Computed values

crystal  symmetry  functional  result
Rh3Pb2S2  C2/m, monoclinic  r2SCAN+rVV10  unit cell volume 546.6 Å³; number of atoms in the cell 28
RbKMg6Cd2P6  Fmm2  PET-MAD-S 1.6+D3(BJ) (machine-learned potential)  unit cell volume 1509 Å³; number of formula units Z 4
full-Heusler Co2FeAl  -  r2SCAN  unit cell volume (16 atoms) 180.6 Å³; volume per atom 11.29 Å³
CdRuPBi  R3m, rhombohedral  PBE  unit cell volume (hexagonal axes, 12 atoms) 265.0 Å³; volume per atom 22.08 Å³
Ba6N3HBr2  P-3m1, trigonal  r2SCAN+rVV10  unit cell volume (Z = 1) 324.0 Å³
RuCoNiSi6  P3m1  SevenNet-l3i5 (machine-learned potential)  unit cell volume 122.8 Å³; number of atoms in the cell 9
NaAlSe2  I4/mcm, tetragonal  HSE06  unit cell volume 370.2 Å³; number of formula units Z 4
ordered In0.25Sc0.75N  Pmm2, orthorhombic  MACE-MPA-0+D3(BJ) (machine-learned potential)  unit cell volume 107.4 Å³; number of atoms in the cell 8
CaMn2O4  P2_1/m, monoclinic  r2SCAN+U  unit cell volume (28 atoms) 346.6 Å³
Nb2SeS  Pmm2, orthorhombic  rev-vdW-DF2  unit cell volume 68.12 Å³; number of formula units Z 1
GeBi2SeTe3  Imm2, orthorhombic  PBE  unit cell volume 482.1 Å³; number of formula units Z 2; volume per atom 34.44 Å³
KYIn2I6  R3, rhombohedral  BEEF-vdW  unit cell volume (hexagonal axes, Z = 3) 1487 Å³